First-principles data

We ran PBEsol+DMFT on RuPdF6 in R-3, No. 148 (+1% biaxial strain in (0001), no Poisson relaxation) and found that its largest lasting moment of a d shell in the paramagnet is 1.875 μB and its largest instantaneous moment of a d shell is 2.085 μB.
We ran r²SCAN + SOC on n-type conduction in Na3POS3 (sodium trithiophosphate) in Cmc2_1, No. 36 and found that its Seebeck coefficient at 600 K (doping 1e+18 per cm³) is -561 μV/K, its Seebeck coefficient at 600 K (doping 1e+19 per cm³) is -365 μV/K, its Seebeck coefficient at 600 K (doping 1e+20 per cm³) is -187 μV/K and its Seebeck coefficient at 600 K (doping 1e+21 per cm³) is -85 μV/K.